{"formula": "Fe₁₆Hf₆Si₇", "sg": "Fm3̄m", "xc": "DFT (r2SCAN)", "energy above the ground-state hull [meV per atom]": 63, "energy of cohesion [eV atom⁻¹]": 5.42, "density of states at the Fermi level [per eV per atom]": 0.69, "bare Sommerfeld coefficient [mJ/(mol K²)]": 47.0, "crystallographic density D_x [g/cm3]": 9.30, "formation energy per atom including spin-orbit coupling [eV atom⁻¹]": -0.401}